{"formula": "CaMgBiCl", "sg": "R-3m", "xc": "PET-MAD-S 1.6+D3(BJ) (machine-learned potential)", "unit cell volume (hexagonal axes, 24 atoms) [Å³]": 664.6}
{"formula": "CsNa2H3", "sg": "Immm", "xc": "DFT (LDA)", "volume of the unit cell (Z = 2) [Å³]": 214.7, "volume per atom [Å³]": 17.89}
{"formula": "Pb27CoSn8Te36", "sg": "Pm", "xc": "r2SCAN+rVV10", "unit-cell volume [Å³]": 2416, "number of formula units Z": 1}
{"formula": "palladium silicide", "sg": "P4/nmm", "xc": "PET-OMat-S (machine-learned potential)", "unit-cell volume (Z = 2) [Å³]": 89.22}
{"formula": "LaMgBi", "sg": "I4/mmm", "xc": "DFT-r2SCAN", "unit cell volume (Z = 4) [Å³]": 355.9}
{"formula": "NiVP2", "sg": "P63/mmc", "xc": "vdW-DF2", "unit cell volume [Å³]": 113.4, "number of formula units Z": 2}
{"formula": "Sb2Se2Te", "sg": "C2/m", "xc": "HSE06+D3(BJ)", "cell volume V (Z = 2) [Å³]": 268.4, "volume per atom [Å³]": 26.84}
{"formula": "Ti2V3Co", "sg": "R-3m", "xc": "DFT-r2SCAN", "volume of the conventional unit cell (hexagonal axes) [Å³]": 252.4, "number of atoms in the cell": 18}
{"formula": "TiNbPtSi3", "sg": "Amm2", "xc": "PET-OMat-S (machine-learned potential)", "conventional cell volume (12 atoms) [Å³]": 190.1}
{"formula": "Dy2Ni3Si5", "sg": "Ibam", "xc": "DFT-PBE", "unit cell volume [Å³]": 600.8, "number of formula units Z": 4}
{"formula": "Ge2N2O", "sg": "Cmc21", "xc": "DFT-PBE", "volume of the unit cell [Å³]": 285.8, "number of formula units Z": 4}
{"formula": "MgCd5S4Te2", "sg": "Cm", "xc": "SevenNet-0 (machine-learned potential)", "cell volume (24 atoms) [Å³]": 689.7}
{"formula": "ZnWN2", "sg": "P63mc", "xc": "DFT-HSE06", "volume of the unit cell (Z = 2) [Å³]": 83.92, "volume per atom [Å³]": 10.49}
{"formula": "LaReOsSi2", "sg": "I-4m2", "xc": "DFT-r2SCAN", "volume of the conventional unit cell (10 atoms) [Å³]": 182.0}
{"formula": "stannite-type copper cadmium tin selenide", "xc": "r2SCAN+D3(BJ)", "volume of the conventional unit cell (16 atoms) [Å³]": 386.0}
{"formula": "SrIr2Al10", "sg": "Cmcm", "xc": "DFT-r2SCAN", "unit cell volume [Å³]": 859.6, "number of formula units Z": 4}
{"formula": "TaW2Mo3", "sg": "Pm", "xc": "EAM (force field)", "volume of the conventional unit cell [Å³]": 96.36, "number of formula units Z": 1, "volume per atom [Å³]": 16.06}
{"formula": "SrGa2Al2", "sg": "I4/mmm", "xc": "DFT-r2SCAN", "cell volume V (10 atoms) [Å³]": 209.4}
{"formula": "Rb2ThAu2Te4", "sg": "C2/m", "xc": "DFT-PBEsol", "remark": "doubtful", "unit cell volume [Å³]": 620.4, "number of atoms in the cell": 18, "volume per atom [Å³]": 34.47}
{"formula": "SrAgBi", "sg": "P63/mmc", "xc": "DFT-PBEsol", "conventional cell volume (Z = 2) [Å³]": 174.2, "volume per atom [Å³]": 29.03}
{"formula": "PbSnS2", "sg": "Cm", "xc": "DFT (LDA)", "unit cell volume (8 atoms) [Å³]": 198.3}
{"formula": "Fe5Pd", "sg": "P2/m", "xc": "r2SCAN+rVV10", "volume of the conventional unit cell [Å³]": 74.31, "number of atoms in the cell": 6}
{"formula": "HfTa3P2", "sg": "I4mm", "xc": "DFT-PBEsol", "conventional cell volume (12 atoms) [Å³]": 193.0}
{"formula": "BaLa26HfAs26", "sg": "Pm-3m", "xc": "r2SCAN+rVV10", "volume of the unit cell [Å³]": 1389, "number of formula units Z": 1, "volume per atom [Å³]": 25.73}
{"formula": "SrAuAs", "sg": "P63/mmc", "xc": "vdW-DF3-opt2", "volume of the conventional unit cell (Z = 2) [Å³]": 147.5}
{"formula": "Cs2SF2Br4", "sg": "I4/mmm", "xc": "PET-MAD-S 1.6 (machine-learned potential)", "cell volume V (18 atoms) [Å³]": 575.6}
{"formula": "La3Y5Pd4", "sg": "P4/mmm", "xc": "DFT-r2SCAN", "unit cell volume [Å³]": 312.8, "number of atoms in the cell": 12, "volume per atom [Å³]": 26.07}
{"formula": "CsTc2Br9", "sg": "P-6m2", "xc": "r2SCAN+rVV10", "unit-cell volume (12 atoms) [Å³]": 430.4}
{"formula": "Gd2Cu10P7", "sg": "R-3m", "xc": "DFT-r2SCAN", "cell volume V (hexagonal axes, 57 atoms) [Å³]": 891.5}
{"formula": "lithium tungstate-I", "xc": "DFT-PBEsol", "unit cell volume (hexagonal axes) [Å³]": 1709, "number of formula units Z": 18}
{"formula": "In14Ga13Sb2P27", "sg": "R3", "xc": "r2SCANh", "unit cell volume (hexagonal axes) [Å³]": 3933, "number of formula units Z": 3, "volume per atom [Å³]": 23.41}
{"formula": "aluminum tantalate", "sg": "I41/a", "xc": "DFT-r2SCAN", "cell volume V [Å³]": 229.9, "number of atoms in the cell": 24}